First-principles data

Zr2Co3Ru (space group No. 166); r²SCAN + spin-orbit coupling; magnetization due to electron spin 0.50 T
Ga7BN8 (space group No. 8), N_B defect; r²SCAN with HSE06 band edges; (−/2−) CTL above the VBM 3.06 eV; (−/2−) CTL below the CBM 0.33 eV
Mg3TeSe2 (space group No. 9), Br_Se defect, Wyckoff position 4a at (0.39, 0.25, 0.63), chemical potentials most favourable to the defect; r²SCAN+rVV10 with HSE06 band edges; formation energy for EF in the middle of the band gap -0.08 eV
YScPd2Sb2 (space group Pm); r²SCAN; average Bader volume per Y atom 15.6 Å^3; average Bader volume per Sc atom 11.9 Å^3; average Bader volume per Pd atom 23.0 Å^3; average Bader volume per Sb atom 30.7 Å^3